We ran DFT-r2SCAN on Zn₂(HPO₃)₂·5H₂O in P1̄ and found that its per-atom electron population of the occupied Zn(3d) states is 10, its centre of gravity of the occupied Zn 3d states with respect to the top of the valence band is -3.57 eV, its per-atom electron population of the occupied H(1s) states is 0.5, its centre of gravity of the occupied H 1s states with respect to the top of the valence band is -5.78 eV, its per-atom electron population of the occupied P(3p) states is 1.5 and its centre of gravity of the occupied P 3p states with respect to the top of the valence band is -5.21 eV.
When Ga₄PdSr₂Ge₃ in P4̄m2 is calculated with DFT-r2SCAN, the per-atom electron population of the occupied Ge(4s) states is 1.4, the centre of gravity of the occupied Ge 4s states with respect to the Fermi energy is -8.86 eV, the per-atom electron population of the occupied Ge(4p) states is 3.0 and the centre of gravity of the occupied Ge 4p states with respect to the Fermi energy is -3.67 eV.
We ran DFT-r2SCAN on the Ti 2p core level of Nb₃TiO₆ in R3̄ (reference: titanium, in space group 194) and found that its binding energy with respect to the top of the valence band is 456.50 eV, its ΔBE is 2.70 eV, its initial-state CLS is 2.14 eV and its final-state relaxation component of ΔBE is 0.56 eV.
When CB electrons in Sm₄O₄Se₃ in Amm2 is calculated with r2SCAN + SOC, the S (300 K, doping 1e+18 cm⁻³) is -471 μV/K, the S (300 K, doping 1e+19 cm⁻³) is -280 μV/K, the S (300 K, doping 1e+20 cm⁻³) is -128 μV/K and the S (300 K, doping 1e+21 cm⁻³) is -34 μV/K.
When holes in Li2CaTa2O7 in Cmcm is calculated with HSE06 + SOC, the maximum power factor per unit relaxation time (PF/τ) at 300 K is 15 ×10¹⁰ W/(m K² s), the maximum power factor per unit relaxation time (PF/τ) at 600 K is 26 ×10¹⁰ W/(m K² s) and the maximum power factor per unit relaxation time (PF/τ) at 900 K is 30 ×10¹⁰ W/(m K² s).
We ran r2SCAN+rVV10 on C₆H₁₆N₆NiS₂ in P1̄ and found that its average electron effective mass is 2.10 m_0.
When AlBa₂Te₄ in P2₁/m is calculated with r2SCAN + SOC (remark: The undoped crystal's own electrons and holes change the coefficient by 10 μV/K or more up to 10²⁰ per cm³ at 300 K, up to 10²¹ at 600 K and up to 10²¹ at 900 K, and the second set's often at heavier doping and lower temperature too. Those values, of which some even have their sign reversed, hang on the overlap, and on giving electrons and holes the same relaxation time. r2SCAN can close a real gap. HSE06 gives these bands no gap), the intrinsic carrier concentration at 300 K is 1.9e+21 cm^-3, the intrinsic carrier concentration at 600 K is 1.9e+21 cm^-3 and the intrinsic carrier concentration at 900 K is 1.9e+21 cm^-3.
When SnPt₂BaAs in P2₁/m is calculated with DFT-r2SCAN, the electric field gradient V_zz at Ba is -5.11 ×10²¹ V/m², the EFG asymmetry parameter η at the Ba site is 0.20, the modulus of the barium nuclear quadrupole coupling e²Qq/h is 29.2 MHz, the maximum barium nuclear quadrupole resonance (NQR) frequency is 14.7 MHz, the electric field gradient V_zz at Sn is 4.31 ×10²¹ V/m² and the EFG asymmetry parameter η at the Sn site is 0.04.
When Bi₄Pt in I4₁/a is calculated with r2SCAN+rVV10, the optical reflectivity R at 450 nm is 62 %, the optical reflectivity R at 550 nm is 60 %, the optical reflectivity R at 633 nm is 63 % and the optical reflectivity R at 650 nm is 64 %.
We ran r2SCAN+rVV10 with HSE06 band edges on La₄Ti₃O₁₂(011̄2) deposited on rhombohedral MoS₂(0001), coincidence cell 2 and found that its ΔE_v (La₄Ti₃O₁₂ relative to MoS₂) is -0.0566 eV and its ΔE_c (La₄Ti₃O₁₂ relative to MoS₂) is 3.03 eV.
When FeMgAc₂O₆ in C2/m is calculated with r2SCAN+U, the Curie temp. is 11 K, the mean-field critical temperature is 21 K, the θ_CW is 21 K, the bandwidth of the spin-wave dispersion is 9.2 meV, the spin wave stiffness D is 5.4 meV Å² and the magnetic exchange stiffness (A_ex) is 0.07 pJ/m.
When TlScK₂Cl₆ in R3 (R3 order with 80% unlike pairs) is calculated with DFT-r2SCAN, the ΔH_f is -2.12 eV atom⁻¹.